DFT results

| Formula | Space group | measured | Method | Theoretical smallest same-k valence-to-conduction gap with SOC [eV] |
|---|---|---|---|---|
| tetragonal Na2RbS4Sb | I-42m, No. 121 | - | r2SCAN+rVV10 | 2.72 |
| K2HgPo | Fm-3m | - | r2SCAN+rVV10 | 1.30 |
| orthorhombic OSrTeZn | P2_12_12_1, No. 19 | - | DFT-r2SCAN | 2.38 |
| monoclinic BiC2NaO6 | C2/c, No. 15 | - | DFT-r2SCAN | 3.79 |
| Ca3AlSb3 | Pnma | band gap = 0.65 eV | r2SCAN+rVV10 | 0.38 |
| tetragonal O2TeY2 | I4/mmm, No. 139 | - | DFT-r2SCAN | 2.52 |